Calculated properties

According to r²SCAN, CuHgSeCl (Pbam) has an electric field gradient Vzz at Cl of 7.55 ×10²¹ V/m², a Cl-site field-gradient asymmetry parameter of 0.19, a Cl NQCC (absolute value) of 14.9 MHz and a frequency of the uppermost Cl NQR line of 7.50 MHz.

According to r²SCAN, RaU2O7 (I41/amd) has a mh* (ab plane) of 5.7 m0.

At the r²SCAN level, LiTlNpF6 (P-31c) shows a dNN(Li–F) of 2.06 Å, a dNN(Np–F) of 2.17 Å and a dNN(Tl–F) of 2.80 Å.

According to r²SCAN, NbPd6Pt2 (C2/m) has an elastic stiffness constant C11 of 273 GPa, an elastic stiffness constant C12 of 178 GPa, an elastic stiffness constant C13 of 171 GPa, an elastic stiffness constant C22 of 278 GPa, an elastic stiffness constant C23 of 188 GPa and an elastic stiffness constant C33 of 279 GPa.

According to LDA (VWN), Heusler VNi2Al has an electronic DOS in a window of about ±0.2 eV centered on the Fermi energy of 0.973 states/eV per atom and an average electron speed at the Fermi level of 2.279 10⁵ m/s.

According to r²SCAN, Na2MgHf2S6 (C2/m) has an energy above the ground-state hull of 0.0 meV atom⁻¹, a crystal binding energy relative to isolated atoms of 4.87 eV per atom, a density of 4.31 g/cm^3 and a SOC-corrected formation energy of -1.747 eV per atom.

At the r²SCAN level, Li2YTl (Fm-3m) shows an absorptive part of the interband relative permittivity at 0.5 eV of 21, an absorptive part of the interband relative permittivity at 0.75 eV of 18, an absorptive part of the interband relative permittivity at 1 eV of 21, an absorptive part of the interband relative permittivity at 1.25 eV of 19, an absorptive part of the interband relative permittivity at 1.5 eV of 17 and an absorptive part of the interband relative permittivity at 2 eV of 16.

At the r2SCAN+rVV10 level, Zn3CdAs4P4 (P1) shows a mh* (harmonic average over directions) of 0.240 m0 and a mixing energy relative to CdAsP and ZnAsP in the I212121 structure of 5.035 meV atom⁻¹.

According to r2SCAN+rVV10, an AgGaTe2(101) [I-42d]/HfS2(0001) [P-3m1] stack has a work of separation W_sep of 0.19 J m-2, a d_min (film–substrate) of 2.86 Å and an interface dipole potential step ΔV of -0.21 eV.

According to r2SCAN+U+rVV10 and HSE06, V2OF7 (Cm) has an elastic stiffness constant C44 of 1.5 GPa, an elastic stiffness constant C55 of 17.4 GPa, an elastic stiffness constant C66 of 1.8 GPa, an elastic stiffness constant C15 of -5.4 GPa, an elastic stiffness constant C25 of 0.9 GPa and an elastic stiffness constant C35 of -5.2 GPa.

According to r2SCAN+U, the BaNi(SO4)2 (11-1) surface (C2/m) (terminated by a half layer of BaO2 over SO, from the bulk band edges) has a surface electron affinity (EA) of 2.00 eV.

According to r²SCAN, Ca2FeBiO6 (C2/m) (remark: not the ground state) has a calculated electronic band gap of 0.00 eV.

According to r²SCAN, Mn2ZnC (R3m) has a cell volume per atom of 11.4 A^3/atom.

According to r2SCAN+rVV10 and r2SCAN, BaAg2GeSeS3 (P1) (remark: signs depend on the cell's orientation) has a piezoelectric coefficient d21 of 2.5 pC/N, a piezoelectric coefficient d22 of -3.1 pC/N, a piezoelectric coefficient d23 of 0.1 pC/N, a piezoelectric coefficient d24 of 2.6 pC/N, a piezoelectric coefficient d25 of 1.7 pC/N and a piezoelectric coefficient d26 of 1.7 pC/N.

At the r²SCAN level, Y2Co2Zn (C2/c) shows an yttrium 4d density of states at the Fermi energy per eV per yttrium atom of 0.44, a cobalt 3d density of states at the Fermi energy per eV per cobalt atom of 0.48 and a zinc 3d density of states at the Fermi energy per eV per zinc atom of 0.006.

At the r2SCAN+D3(BJ) level, In3Se2S (P3m1) (at 1.5 GPa) shows a cell volume per atom of 27.1 A^3/atom.

At the Eliashberg theory (on r2SCAN's linear response, with PBEsol's spin-orbit correction) level, Rh3Te8 (R-3) shows a r2SCAN electronic specific heat coefficient γ, including any spin-orbit correction of 11.30 mJ/(mol K²), a Tc (anisotropic Eliashberg, r2SCAN, any SOC correction included) of 0.5 K, an EPC constant λ of 0.36, an isotropic Eliashberg Tc of 0.0 K, a λ⟨ω²⟩ (r2SCAN, with any SOC correction) of 83 meV² and a logarithmic average phonon frequency ω_log in r2SCAN, including any spin-orbit correction of 12.9 meV.

At the PBEsol level, antimony replacing chromium (Sb(Cr)) in WCr4Ga (F-43m) (1 in 16) shows a ΔE_sub of 1.89 eV.

According to r²SCAN, La2ZnO4 (C2/m) has a density of 5.73 g/cm^3.

According to r2SCAN+rVV10, non-crystalline SiO2–Al2O3–La2O3 (54 mol% SiO2, 24.1 mol% Al2O3, 21.9 mol% La2O3) (remark: a learned potential made the glass) has an electronic dielectric constant of 2.99 and a static permittivity εs of 11.2.

According to r²SCAN, TaRh2Zn (I4/mmm) has a cell volume per atom of 14.5 A^3/atom.

At the r²SCAN level, Ba5Ga5Sn (P-6m2) shows a plasma frequency ωp of 2.41 eV, a Fermi-surface rms average of vF of 3.85 ×10⁵ m/s, a product of resistivity and mean free path of 36.0 ×10⁻¹⁶ Ω m², a plasma frequency along the direction where it is lowest of 2.19 eV, a ħω_p (max) of 2.51 eV and a ρλ along the most favorable axis of 34.1 ×10⁻¹⁶ Ω m².

At the r²SCAN level, Na5PuO5 (C2/m) shows a cell volume per atom of 14.0 A^3/atom.

At the r²SCAN level, BaCaSi (P-62m) shows a solar absorptivity of the opaque material of 56 %, a VLT (10 nm film) of 29 %, a spectral extent of optical hyperbolicity of 0.00 eV and a mean ε2 over 800–2500 nm (interband only, no Drude term) of 7.4.